First-principles data

We ran r²SCAN+rVV10, for the best-conducting or the mean polarisation on In3S4 (P-43m) and found that its lowest plasmon energy (best-conducting or mean polarization) is 1.28 eV. We ran r²SCAN, for the best-conducting or the mean polarisation on CaLu$_3$CO$_3$ (R3m) (remark: above a zero of ε1 at 1.48 eV that is too damped to count) and found that its lowest plasmon energy (best-conducting or mean polarization) is 14.58 eV. We ran r²SCAN, for the best-conducting or the mean polarisation on SrMg$_3$Hg$_2$ (P6/mmm) and found that its lowest plasmon energy (best-conducting or mean polarization) is 9.47 eV. When CsNa$_2$As$_4$ (P4/mmm) is calculated with r²SCAN, for the best-conducting or the mean polarisation, the lowest plasmon energy (best-conducting or mean polarization) is 4.73 eV. We ran r²SCAN, for the best-conducting or the mean polarisation on TaS (P$\bar{6}$m2) and found that its lowest plasmon energy (best-conducting or mean polarization) is 2.07 eV. We ran r²SCAN, for the best-conducting or the mean polarisation on Y$_3$SnSe$_2$ (C2/c) (remark: above a zero of ε1 at 1.13 eV that is too damped to count) and found that its lowest plasmon energy (best-conducting or mean polarization) is 14.94 eV. When TaNb$_2$VTe$_8$ (R3m) is calculated with r²SCAN, for the best-conducting or the mean polarisation (remark: above a zero of ε1 at 0.33 eV that is too damped to count), the lowest plasmon energy (best-conducting or mean polarization) is 18.03 eV. When antiperovskite Nd3PbN (Pm-3m) is calculated with r²SCAN, for the best-conducting or the mean polarisation (remark: above a zero of ε1 at 0.78 eV that is too damped to count), the lowest plasmon energy (best-conducting or mean polarization) is 10.80 eV. When Zr$_6$CN$_2$ (P$\bar{3}$1m) is calculated with r²SCAN, for the best-conducting or the mean polarisation (remark: above a zero of ε1 at 0.61 eV that is too damped to count), the lowest plasmon energy (best-conducting or mean polarization) is 16.17 eV. We ran r²SCAN, for the best-conducting or the mean polarisation on Li$_3$Pd (Fm$\bar{3}$m) and found that its lowest plasmon energy (best-conducting or mean polarization) is 7.12 eV. When MgTi$_4$N$_5$ (I4/m) (wavelength: 633, thickness: 10) is calculated with r²SCAN, for the best-conducting or the mean polarisation, the lowest plasmon energy (best-conducting or mean polarization) is 2.26 eV.